DFT results

Calculations on AlB2-type vanadium diboride with vdW-DF3-opt2 yield a ΔE$_{f}$ of -0.76 eV per atom. As measured, it has a formation enthalpy of -203.9 kJ/mol (hexagonal).